First-principles data

## InAlO3 (#148)
PET-OMat-S (machine-learned potential) results
conventional cell volume (hexagonal axes): 326.5 Å³
number of formula units Z: 6

## gamma-GeSe (P63mc)
optPBE-vdW results
conventional cell volume (Z = 4): 205.9 Å³

## FePdAl2 (#123)
DFT-LDA results
cell volume (4 atoms): 49.41 Å³
volume per atom: 12.35 Å³

## Ni2SiP (#19)
DFT (PBE) results
volume of the unit cell (16 atoms): 205.0 Å³
volume per atom: 12.81 Å³

## D022 vanadium trialuminide
DFT-LDA results
cell volume V (Z = 2): 111.0 Å³
volume per atom: 13.87 Å³

## PrCo4B4 (P42/n)
DFT (PBE) results
volume of the unit cell: 190.3 Å³
number of atoms in the cell: 18

## BeInAlTe3Se (P1)
DFT (PBEsol) results
cell volume V (7 atoms): 198.7 Å³

## Cs2Te (Fm-3m)
DFT (r2SCAN) results
unit-cell volume: 721.6 Å³
number of atoms in the cell: 12
volume per atom: 60.13 Å³

## InGa3Sb3As (#25)
SevenNet-0 (machine-learned potential) results
volume of the conventional unit cell (8 atoms): 238.5 Å³

## Pt (Fm-3m)
DFT (PBE) results
conventional cell volume: 62.46 Å³
number of atoms in the cell: 4

## Nb4AsP3 (#8)
PET-OMat-S (machine-learned potential) results
cell volume V: 265.5 Å³
number of formula units Z: 2

## FeNi (Pm-3m)
PET-OMat-S (machine-learned potential) results
volume of the conventional unit cell: 22.89 Å³
number of formula units Z: 1

## Ca2Ir2Pb (#71)
PET-OMAD-S (machine-learned potential) results
conventional cell volume: 223.8 Å³
number of formula units Z: 2

## darapskite (Na3(NO3)(SO4)·H2O)
r2SCAN+rVV10 results
unit-cell volume (30 atoms): 357.3 Å³

## ordered Ta0.75Nb0.25Cr2 (#115)
DFT (PBEsol) results
volume of the unit cell (12 atoms): 161.4 Å³
volume per atom: 13.45 Å³

## NiAu2Sn2 (P-6m2)
DFT (r2SCAN) results
volume of the conventional unit cell (5 atoms): 95.79 Å³
volume per atom: 19.16 Å³